Computed values

We ran r2SCAN+rVV10 on the (121) surface of CuC$_{5}$N$_{2}$H$_{5}$I (P$\bar{1}$, no. 2) (I-terminated, with H and 2 H beneath, from the bulk band edges) and found that its E$_{vac}$ − E$_{VBM}$ is 5.05 eV.
We ran r2SCAN+rVV10 on Bi$_{11}$Sb (Cm, no. 8) and found that its D(E$_{F}$) is 0.057 per eV per atom.
We ran PET-OMAD-S (machine-learned potential) on TeTl$_{2}$ (P$\bar{3}$m1, no. 164) and found that its incompressibility is 22 GPa.
When type IV GdKO$_{12}$P$_{4}$ is calculated with r2SCAN meta-GGA, the volume magnetization μ$_{0M}$ is 0.34 T.
When Ru$_{4}$TaZr$_{3}$ (Pmmm, no. 47) is calculated with r2SCAN meta-GGA, the principal EFG component V$_{zz}$ at the Ta site is 3.50 ×10²¹ V/m², the η$_{Q}$(Ta) is 0.82, the magnitude of C$_{Q}$(Ta) is 268 MHz and the highest nuclear quadrupole resonance frequency of tantalum is 53.3 MHz.
When Rh2PtZn8 (Immm) is calculated with r2SCAN meta-GGA, the V/N is 14.2 Å^3/atom.
When P-3m1 TiSe2(0001) on Fm-3m BaF2(110) is calculated with r2SCAN+rVV10, the minimum interfacial distance is 3.18 Å and the interface dipole Δ is 0.22 eV.
We ran r2SCAN+rVV10 on CsBeCl3 (C2/m) and found that its m$_{e}$* is 0.46 m₀.
When Br$_{4}$ILiO$_{4}$W$_{2}$ (P$\bar{1}$, no. 2) is calculated with r2SCAN+rVV10, the incompressibility is 21 GPa.
When IrAsCl2 (P3m1) is calculated with r2SCAN+rVV10, the E$_{hull}$ is 45 meV/atom, the cohesive energy is 3.99 eV/atom, the D$_{calc}$ is 6.44 g/cc and the energy of formation including the spin-orbit interaction is -0.658 eV/atom.
We ran r2SCAN+rVV10 on C$_{2}$H$_{8}$N$_{6}$NiS$_{2}$ (P2$_{1}$/c, no. 14) and found that its 3d orbital population per Ni atom (occupied states) is 8.7, its barycentre of the filled part of the Ni 3d band referenced to the valence band edge E$_{v}$ is -1.26 eV, its 2p orbital population per C atom (occupied states) is 1.9, its barycentre of the filled part of the C 2p band referenced to the valence band edge E$_{v}$ is -6.26 eV, its 2p orbital population per N atom (occupied states) is 3.8 and its barycentre of the filled part of the N 2p band referenced to the valence band edge E$_{v}$ is -6.07 eV.
When a N dopant on a Se site (N$_{\mathrm{Se}}$) in Ag$_{2}$BaS$_{3}$SeSn (P1, no. 1) is calculated with r2SCAN+rVV10 with HSE06 band edges, the E(0/-) - E$_{VBM}$ is 0.04 eV and the E$_{CBM}$ - E(0/-) is 1.17 eV.